First-principles data

According to r²SCAN, hexagonal Nd-Ga compound NdGa3 (space group P63/mmc, #194) has a ΔH_f of -0.63 eV/atom. At the HSE06+BSE level, trigonal RbZnSbCl6 (space group P312, #149) shows an exciton binding energy (lowest direct state) of 0.979 eV, a spectral position of the lowest-energy bright exciton of 3.344 eV and a refractive index at 589 nm including excitonic effects of 2.102. According to PBE0, C on O's site next to a vacancy of O in β-Ga2O3 (space group C2/m) has a (0/2+) defect level above the top of the valence band of 3.18 eV and a (2-/0) defect level above the top of the valence band of 4.12 eV. At the LDA level, orthorhombic Mn-Rh-Ni-In compound MnRhNiIn (space group Pmmm, #47) shows a ΔH_f of -0.07 eV/atom. According to r²SCAN + spin-orbit coupling, NbMnSn4 (space group P6222) has a Nb orbital moment for magnetization along the c axis of 0.001 μB and an orbital moment of Nb for a-axis magnetisation of 0.006 μB. At the OFR2 level, BaO4 (space group C2/c) (remark: doubtful: it includes the strain energy of another functional's geometry) shows a ΔH_f of -1.17 eV/atom. At the HSE06 level, triclinic MgSO3·5H2O (space group P1, #1) shows a calculated VBM–CBM gap of 6.05 eV. According to r²SCAN, monoclinic Ca-Mg-Al compound CaMg9Al3 (space group C2/m, #12) has a lightness (L*) of 92, a color coordinate a* of 0.00, a b* value of 0.00 and a chroma C* of 0.00. When CuS (P63/mmc) is measured, the formation enthalpy is -53 kJ/mol (hexagonal). At the revPBE+D3 level, hexagonal copper monosulfide shows a ΔH_f of -0.15 eV/atom. According to RPBE, orthorhombic samarium aluminate (remark: of the electrons alone, at long wavelengths) has a refractive index (RI) of 2.08 and a n_max − n_min of 0.0403. At the r²SCAN level, HfZr2Ni4Bi2Sb2 (space group I-42m) (at 300 K) shows a lattice contribution to the thermal conductivity along a within one grain of size 100 nm of 3.5 W/(m K), a b-axis lattice thermal conductivity of a single 100 nm grain of 3.5 W/(m K) and a grain-interior phonon thermal conductivity parallel to c at 100 nm grain size of 2.8 W/(m K). At the r²SCAN+rVV10 level, monoclinic C10H8Cl4O6Pb (space group C2/c, #15) shows a volume per atom of 13.7 Å³ per atom. At the r²SCAN level, trigonal Mg2CdO3 (magnesium cadmium oxide) (space group P-3m1, #164) (calculated at 600 K) shows a lattice contribution to the thermal conductivity of 5.0 W/(m K), a lattice thermal conductivity κ_pure of isotopically pure material of 5.0 W/(m K), a lattice thermal conductivity at a crystallite size of 100 nm of 4.1 W/(m K), a thermal diffusivity due to phonons of 1.3 mm²/s, a volumetric heat capacity at constant volume of 3.70 MJ/(m³ K) and a heat-capacity-weighted phonon–phonon linewidth in per cent of frequency of 4.6. According to r²SCAN+U, V2O3F3 (space group P1) has a B/G of 0.70, a longitudinal wave speed c_L of 5.25 km s⁻¹, a shear sound velocity of 3.68 km s⁻¹, a v_m of 3.99 km s⁻¹, a Debye temperature of 514 K and a minimal lattice thermal conductivity (k_min) of 1.3 W/(m K). According to r²SCAN, hexagonal Zr6NiSb2 (zirconium nickel antimonide) (space group P-62m, #189) has an unscreened intraband plasma energy of 3.09 eV, a smallest principal value of unscreened ħω_p of 1.66 eV, a lowest plasmon energy ħω_pl of 16.98 eV, a total solar absorptance of an opaque surface of 45 %, a luminous transmittance of a 10 nm thick film of 25 % and a spectral extent of optical hyperbolicity of 0.00 eV. At the r²SCAN level, tetragonal Y-Zr-Pd compound YZr2Pd9 (space group P4/mmm, #123) shows a density of electronic states at ε_F of 0.11 per eV per atom.